DFT results

monoclinic BaMg3O14P4 (space group P21/c), at 600 K; r2SCAN meta-GGA; cubic anharmonic force as a percentage of the harmonic force at classical thermal displacements: 19; Γ_4ph as a percentage of Γ_total for heat-carrying phonons: 11; percent of lattice heat conduction due to interband phonon tunneling: 36
MnAuTe4 (space group P2/m); r2SCAN+rVV10; distance between the nearest gold and tellurium atoms: 2.70 Å; distance between the nearest manganese and tellurium atoms: 2.80 Å; dNN(Te–Te): 2.81 Å
orthorhombic gadolinium molybdate (Gd2Mo3O12) (space group Pba2); r2SCAN meta-GGA; distance between the nearest molybdenum and oxygen atoms: 1.75 Å; distance between the nearest gadolinium and oxygen atoms: 2.26 Å
tetragonal CoIr2Ta (space group P4/mmm); r2SCAN meta-GGA; heat of formation: -0.54 eV/atom
tetragonal Ga2Y2Zn (space group P4/mbm); r2SCAN meta-GGA; N_4d(EF) of Y in states/(eV·Y atom): 0.60; N_3d(EF) of Zn in states/(eV·Zn atom): 0.014; N_4s(EF) of Ga in states/(eV·Ga atom): 0.027; N_4p(EF) of Ga in states/(eV·Ga atom): 0.33
chalcopyrite CuAlS2 (space group I-42d); HSE06 hybrid DFT; calculated direct band gap: 3.14 eV [measured: band gap = 3.5 eV (chalcopyrite, 298 K)]
BaCu(SeO4)2 (space group P-1); r2SCAN+U; heat of formation: -1.35 eV/atom
TiCoCuGa (space group F-43m); r2SCAN meta-GGA; ε2 at 3 eV excluding the intraband (Drude) term: 14; ε2 at 5 eV excluding the intraband (Drude) term: 11
tetragonal Fe4Ti3Zn (space group P4/mmm); r2SCAN meta-GGA; site-projected magnetic moment of Zn: -0.08 μB
Sc2SeS (space group R3m); GGA-PBEsol; modulus of elasticity in shear: 63 GPa; elastic modulus: 157 GPa
tetragonal CrNb2 (space group I4/mmm); r2SCAN meta-GGA; occupation n_4d per Nb atom: 4.2; niobium 4d band centre (filled states only, Fermi level at zero): -1.98 eV; occupation n_3d per Cr atom: 5.2; chromium 3d band centre (filled states only, Fermi level at zero): -1.47 eV
monoclinic C3N2Ti6 (space group C2/m), -2% biaxial strain in the (010) plane; r2SCAN meta-GGA; density of states N(E) averaged over approximately EF ± 0.4 eV: 0.338 states/eV per atom; strain energy per atom: 14.54 meV/atom; average in-plane stress (σxx + σyy)/2 (tensile > 0): -10.88 GPa
WMn3Pt12 (space group P4/mmm); r2SCAN+SOC; magnetocrystalline anisotropy energy per unit volume: -1.30 MJ/m³; magnetic anisotropy ΔE: -0.65 meV per magnetic atom; net spin magnetization: 0.69 T
orthorhombic PScTi2 (space group Cmcm); r2SCAN meta-GGA; density of states at the Fermi level: 0.62 per eV per atom
monoclinic C10H12CuN4O4 (space group P21/c); r2SCAN+rVV10; modulus of elasticity in shear: 9.1 GPa; elastic modulus: 23.3 GPa; Poisson ratio (ν): 0.28; crystal density: 1.82 g/cc; bulk modulus: 16.2 GPa; A^U: 4.4
tetragonal O6RuSbZn (space group P42nm), at 600 K; r2SCAN meta-GGA; κ_lat: 6.3 W/m·K; isotopically pure lattice thermal conductivity: 6.3 W/m·K; lattice thermal conductivity of a polycrystal with 100 nm grains: 4.7 W/m·K; lattice contribution to the thermal diffusivity: 1.8 mm²/s; constant-volume volumetric heat capacity ρc_v: 3.45 MJ/(m³ K); heat-capacity-weighted anharmonic linewidth (% of frequency): 3.4
monoclinic Mn2S4Tl (space group P2/m); r2SCAN meta-GGA; modulus of elasticity in shear: 17 GPa; elastic modulus: 45 GPa
rhombohedral AgBa3O6Pd (space group R-3c); r2SCAN meta-GGA; total magnetic moment per atom: 0.09 μB per atom
orthorhombic Ag9Pd2Sr3 (space group Immm); r2SCAN meta-GGA; Drude plasma frequency: 4.60 eV; Fermi-surface rms average of vF: 7.20 ×10⁵ m/s; λ × ρ0: 17.8 ×10⁻¹⁶ Ω m²; ωp,min: 4.33 eV; Drude plasma energy (maximum over directions): 4.90 eV; ρλ product along the best axis: 16.0 ×10⁻¹⁶ Ω m²
monoclinic B2BeNa2O5 (space group C2/c), N incorporated on the O sublattice (NO), site 4e at 0 0.43 0.25; r2SCAN with HSE06 band edges; number of unpaired electrons in the +3 charge state: 0.00; number of unpaired electrons in the 0 charge state: 1; number of unpaired electrons in the -1 charge state: 0.00
monoclinic Cu4Li2S3 (space group C2/m); r2SCAN meta-GGA; effective mass of electrons: 1.20 m_0
orthorhombic PtTa8 (space group Fmmm); r2SCAN meta-GGA; C44: 96.4 GPa; C55: 59.0 GPa; C66: 67.0 GPa
rhombohedral Mg3MoO6 (space group R3), at 600 K; r2SCAN meta-GGA; wavenumber below which modes carry 50% of the heat in a polycrystal with 100 nm grains: 93 cm^-1; wavenumber below which modes carry 90% of the heat in a polycrystal with 100 nm grains: 282 cm^-1
cubic O8Te3Zr (space group Ia-3); DFT-LDA; electronic part of the relative permittivity (εel): 5.20